Calculated properties

Task: estimate the DFT (PBEsol) result for ordered In0.25Ga0.25Al0.5N [#166] (remark: without LO-TO splitting).
Answer: highest Γ-point phonon frequency 718 cm⁻¹

Task: estimate the HSE06+D3 result for ordered Mg0.5Zn0.5PS3 [#163].
Answer: calculated E_gap 3.7 eV